Calculated properties

tetragonal Ba5 O13 Sn4 in No. 139 | DFT-r2SCAN | unit cell volume 653.0 Å³ | number of atoms in the cell 44
C40 NbGe₂ | vdW-DF3-opt1 | unit cell volume 144.3 Å³ | number of formula units Z 3
tetragonal ordered Mg₀.₅Cd₀.₅GeBi₂ in No. 82 | PET-OMat-S (machine-learned potential) | unit cell volume 579.7 Å³ | number of atoms in the cell 16
cubic Ag1 Y1 in No. 221 | MACE-MPA-0 (machine-learned potential) | unit cell volume (2 atoms) 48.75 Å³
rhombohedral Tc3 Ti1 in No. 166 | DFT-r2SCAN | unit cell volume (hexagonal axes, 24 atoms) 349.0 Å³
hexagonal La1 Mg1 Rh1 in No. 189 | DFT-PBE | unit cell volume (9 atoms) 206.0 Å³
monoclinic As4 Si2 Sr3 in No. 15 | LAK | unit cell volume 1006 Å³ | number of formula units Z 4 | volume per atom 27.94 Å³
trigonal Br9 Cs3 Pu2 Sr1 in No. 164 | r²SCAN+U | unit cell volume (Z = 1) 633.6 Å³
LiLaI2 in P-3m1 | r²SCAN+rVV10 | unit cell volume (Z = 1) 117.3 Å³
SrPt2Ga3 in P6/mmm | DFT-r2SCAN | unit cell volume (Z = 1) 112.6 Å³
tetragonal Cs1 Li2 Rb1 S2 in No. 99 | r²SCAN+D3(BJ)-ATM | unit cell volume 146.0 Å³ | number of formula units Z 1
FePdCo2 in I4/mmm | DFT-r2SCAN | unit cell volume 98.48 Å³ | number of formula units Z 2